Calculated properties

According to r2SCAN+rVV10, glassy SiO2-HfO2-La2O3 (41.4 mol% HfO2 and 14.9 mol% La2O3, balance SiO2) (remark: a learned potential made the glass; this method failed its lab check; its conductivities tend to be low) has an Allen-Feldman thermal conductivity at 600 K of 0.715 W/(m K).
According to r2SCAN+rVV10, glassy Se62Ge38 (remark: a learned potential made the glass; this method failed its lab check; its conductivities tend to be low) has an Allen-Feldman thermal conductivity at 100 K of 0.154 W/(m K), an Allen-Feldman thermal conductivity at 150 K of 0.166 W/(m K), an Allen-Feldman thermal conductivity at 200 K of 0.171 W/(m K), an Allen-Feldman thermal conductivity at 250 K of 0.174 W/(m K), an Allen-Feldman thermal conductivity at 400 K of 0.177 W/(m K) and an Allen-Feldman thermal conductivity at 500 K of 0.178 W/(m K).
According to r2SCAN+rVV10, glassy Ta2O5-Bi2O3 (43 mol% Bi2O3, balance Ta2O5) (remark: a learned potential made the glass; this method failed its lab check; its conductivities tend to be low) has an Allen-Feldman thermal conductivity at 100 K of 0.317 W/(m K), an Allen-Feldman thermal conductivity at 150 K of 0.426 W/(m K), an Allen-Feldman thermal conductivity at 200 K of 0.508 W/(m K), an Allen-Feldman thermal conductivity at 250 K of 0.568 W/(m K), an Allen-Feldman thermal conductivity at 400 K of 0.668 W/(m K) and an Allen-Feldman thermal conductivity at 500 K of 0.700 W/(m K).
At the r2SCAN+rVV10 level, glassy Si0.67Zr0.17Al0.09Ca0.07OxNy (N/(N+O) = 0.28) (remark: a learned potential made the glass; this method failed its lab check; its conductivities tend to be low) shows an Allen-Feldman thermal conductivity at 100 K of 0.414 W/(m K), an Allen-Feldman thermal conductivity at 150 K of 0.595 W/(m K), an Allen-Feldman thermal conductivity at 200 K of 0.726 W/(m K), an Allen-Feldman thermal conductivity at 250 K of 0.822 W/(m K), an Allen-Feldman thermal conductivity at 400 K of 0.993 W/(m K) and an Allen-Feldman thermal conductivity at 500 K of 1.05 W/(m K).
At the r2SCAN+rVV10 level, amorphous Ta95Si5 oxide (remark: a learned potential made the glass; this method failed its lab check; its conductivities tend to be low) shows an Allen-Feldman thermal conductivity at 100 K of 0.345 W/(m K), an Allen-Feldman thermal conductivity at 150 K of 0.455 W/(m K), an Allen-Feldman thermal conductivity at 200 K of 0.533 W/(m K), an Allen-Feldman thermal conductivity at 250 K of 0.591 W/(m K), an Allen-Feldman thermal conductivity at 400 K of 0.693 W/(m K) and an Allen-Feldman thermal conductivity at 500 K of 0.728 W/(m K).
According to r2SCAN+rVV10, glassy SiO2-Y2O3-La2O3 (19.6 mol% Y2O3 and 11.1 mol% La2O3, balance SiO2) (remark: a learned potential made the glass; this method failed its lab check; its conductivities tend to be low) has an Allen-Feldman thermal conductivity at 100 K of 0.378 W/(m K), an Allen-Feldman thermal conductivity at 150 K of 0.496 W/(m K), an Allen-Feldman thermal conductivity at 200 K of 0.575 W/(m K), an Allen-Feldman thermal conductivity at 250 K of 0.630 W/(m K), an Allen-Feldman thermal conductivity at 400 K of 0.725 W/(m K) and an Allen-Feldman thermal conductivity at 500 K of 0.758 W/(m K).
According to r2SCAN+rVV10, glassy PbO-Bi2O3-Ga2O3 (25 mol% Bi2O3 and 17.9 mol% Ga2O3, balance PbO) (remark: a learned potential made the glass; this method failed its lab check; its conductivities tend to be low) has an Allen-Feldman thermal conductivity at 100 K of 0.239 W/(m K), an Allen-Feldman thermal conductivity at 150 K of 0.300 W/(m K), an Allen-Feldman thermal conductivity at 200 K of 0.342 W/(m K), an Allen-Feldman thermal conductivity at 250 K of 0.371 W/(m K), an Allen-Feldman thermal conductivity at 400 K of 0.414 W/(m K) and an Allen-Feldman thermal conductivity at 500 K of 0.427 W/(m K).
According to r2SCAN+rVV10, amorphous Hf38Zr29La21Mg12 oxynitride with 40% N (remark: a learned potential made the glass; this method failed its lab check; its conductivities tend to be low) has an Allen-Feldman thermal conductivity at 100 K of 0.385 W/(m K), an Allen-Feldman thermal conductivity at 150 K of 0.524 W/(m K), an Allen-Feldman thermal conductivity at 200 K of 0.626 W/(m K), an Allen-Feldman thermal conductivity at 250 K of 0.698 W/(m K), an Allen-Feldman thermal conductivity at 400 K of 0.812 W/(m K) and an Allen-Feldman thermal conductivity at 500 K of 0.846 W/(m K).
At the r2SCAN+rVV10 level, glassy MgO/P2O5-doped SiO2 (15.2 mol% MgO and 8.7 mol% P2O5) (remark: a learned potential made the glass; this method failed its lab check; its conductivities tend to be low) shows an Allen-Feldman thermal conductivity at 100 K of 0.451 W/(m K), an Allen-Feldman thermal conductivity at 150 K of 0.625 W/(m K), an Allen-Feldman thermal conductivity at 200 K of 0.746 W/(m K), an Allen-Feldman thermal conductivity at 250 K of 0.831 W/(m K), an Allen-Feldman thermal conductivity at 400 K of 0.984 W/(m K) and an Allen-Feldman thermal conductivity at 500 K of 1.04 W/(m K).
At the r2SCAN+rVV10 level, glassy As0.2Sb0.4Te0.4 (remark: a learned potential made the glass; this method failed its lab check; its conductivities tend to be low) shows an Allen-Feldman thermal conductivity at 600 K of 0.163 W/(m K).
According to r2SCAN+rVV10, amorphous Si35Ge31Se34 (remark: a learned potential made the glass; this method failed its lab check; its conductivities tend to be low) has an Allen-Feldman thermal conductivity at 600 K of 0.249 W/(m K).